TiNb2Pt in Ama2, #40; r2SCAN; lightness (L*): 86; color coordinate a*: -1; CIELAB b*: 3; CIE 1976 a,b chroma: 3
Ag8Al3 in C2/m, #12; r2SCAN; Im ε_inter at ħω = 3 eV: 8.3; Im ε_inter at ħω = 5 eV: 3.8
Ag3Ge2 in Cmcm; r2SCAN; theoretical density: 7.69 g cm⁻³; formation energy with respect to competing phases: 258 meV atom⁻¹; cohesive energy of the solid: 3.02 eV/atom; N(EF): 0.32 per eV per atom
AgIn0.875Ga0.125Se2 in I-42d, #122, randomly mixed alloy; r²SCAN+rVV10; mixing energy: 1.5 meV atom⁻¹; regular solution parameter Ω: 0.054 eV per shared site; theoretical density: 5.73 g cm⁻³; deviation from Vegard's law, (V − V_Vegard)/V_Vegard: -0.1 %